r2SCAN predicts that ABW-type AlCsO4Si (evaluated at temperature T = 300 K) has a frequency at 50% cumulative lattice thermal conductivity for 100 nm grains of 174 1/cm and a frequency at 90% cumulative lattice thermal conductivity for 100 nm grains of 520 1/cm. r2SCAN gives B2IrNb2 (space group P4/mbm, no. 127) a principal component of the electric field gradient at the niobium site of 4.00 ×10²¹ V/m², an asymmetry parameter of the electric field gradient at Nb of 0.31, a magnitude of the Nb quadrupole coupling constant of 31.0 MHz and a highest ν_NQR(Nb) of 5.12 MHz. LDA predicts that AlSb2Ti5Zr (space group Amm2, no. 38) has a computed band-gap energy of 0.00 eV. r2SCAN+U+rVV10 predicts that Br4CsInMn (space group P21/m, no. 11) has an E_hull of 57 meV/atom and a D_calc of 4.26 g/cm3. r2SCAN predicts that AlCs2F6Li (space group Fm-3m, no. 225) has a total magnetic moment per atom of 0.00 μB/atom. evGW0@r2SCAN gives AlInIr2Mg2Ti2 (space group P-4m2, no. 115) (biaxial ε_∥ = -1%, (001) plane) a computed band-gap energy of 1.15 eV. r2SCAN predicts that As4CuNi3Y2 (space group P-4m2, no. 115) has a density of states at the Fermi level of 0.34 per eV per atom. r2SCAN gives Au2GaGe (space group R3m, no. 160) a free-carrier plasma frequency of 7.52 eV, a root-mean-square Fermi velocity of 10.4 ×10⁵ m/s, a figure of merit ρ_0λ of 9.42 ×10⁻¹⁶ Ω m², a smallest principal plasma frequency of 7.21 eV, a maximum Drude plasma frequency of 7.67 eV and a best-axis ρλ of 9.19 ×10⁻¹⁶ Ω m². r2SCAN gives In4Sc (space group P21/m, no. 11) (remark: doubtful: it includes the strain energy of another functional's geometry) a formation energy from the elements of -0.27 eV atom⁻¹. PBEsol0+SOC gives GeN4SnZn2 (space group I-4, no. 82) a computed minimum direct band gap of 2.631 eV. r2SCAN + SOC predicts that mobile holes (h⁺) in L-antimony(III) oxyfluoride has a peak τ-scaled power factor σS²/τ at 300 K of 6.5 ×10¹⁰ W/(m K² s), a peak τ-scaled power factor σS²/τ at 600 K of 16 ×10¹⁰ W/(m K² s) and a peak τ-scaled power factor σS²/τ at 900 K of 27 ×10¹⁰ W/(m K² s). r2SCAN predicts that Cd3O6S (space group P-1, no. 2) has a total magnetic moment per atom of 0.00 μB/atom. r2SCAN+rVV10 predicts that C8H34Al2N6O16P4 (space group P-1, no. 2) has a mean Bader effective charge Q_B of N of -1.20 e, a mean Bader effective charge Q_B of H of 0.30 e, a mean Bader effective charge Q_B of Al of 2.59 e, a mean Bader effective charge Q_B of C of 0.23 e, a mean Bader effective charge Q_B of P of 3.89 e and a mean Bader effective charge Q_B of O of -1.60 e. HSE06 predicts that Rh on Si's site in alpha-Si3N4 (space group P31c) (site 6c at 0.08 0.51 0) has a photoluminescence linewidth at 300 K for recombination of a conduction-band electron with the defect in charge state 0 of 0.68 eV. r2SCAN+U+rVV10 predicts that Cl9Mn2PdRb3 (space group P-3m1, no. 164) has an E_hull of 15 meV/atom and a D_calc of 3.51 g/cm3. PBEsol predicts that the (100) surface of VW8 (space group I4/mmm) (4.7 Å film) has a workfunction of 4.09 eV. r2SCAN gives EuO7ScSi2 (space group C2, no. 5) a number of 3p electrons per silicon atom in filled states of 0.9, a band center ε_3p − E_VBM of occupied Si states of -4.31 eV, a number of 2p electrons per oxygen atom in filled states of 5.1 and a band center ε_2p − E_VBM of occupied O states of -2.65 eV. r2SCAN gives AlCNSi (space group Pca21, no. 29) a bulk modulus B of 218 GPa. HSE06 predicts that Al3MnRh2 (space group P4/mmm, no. 123) (biaxial ε_∥ = +1%, (110) plane) has a min. optical phonon freq. at Γ (imag. as negative) of 104.3 1/cm. r2SCAN gives BiHf2O7Pr (space group P21, no. 4) a modulus of rigidity (G) of 67 GPa and a Young's modulus of elasticity of 169 GPa. r2SCAN predicts that CaHfO3 (calcium hafnate) (space group R-3, no. 148) has an elastic modulus c15 of 12.7 GPa. r2SCAN predicts that Pt3ZnZr2 (space group P4mm, no. 99) has a free-carrier plasma frequency of 3.97 eV, a root-mean-square Fermi velocity of 5.34 ×10⁵ m/s, a figure of merit ρ_0λ of 17.6 ×10⁻¹⁶ Ω m², a smallest principal plasma frequency of 3.27 eV, a maximum Drude plasma frequency of 4.27 eV and a best-axis ρλ of 15.4 ×10⁻¹⁶ Ω m². r2SCAN+rVV10 and HSE06 predicts that F2MnS6 (space group C2/m, no. 12) has a clamped-ion dielectric permittivity ε(∞) of 4.16, an ionic dielectric constant ε_ion of 2.90, an optical refractive index of 2.04, an optical anisotropy Δn of 0.235, a reflectivity below the band gap of 0.117 and an electronic polarizability of 20.4 Å³ per formula unit. r2SCAN gives HfOZr (space group P3m1, no. 156) an unscreened Drude plasma frequency ħω_p of 4.23 eV, a lowest principal unscreened plasma frequency of 3.53 eV, a lowest plasmon energy of 7.66 eV, an opaque-surface solar absorptance α_sol of 49 %, a VLT (10 nm film) of 28 % and a hyperbolic bandwidth of 0.00 eV.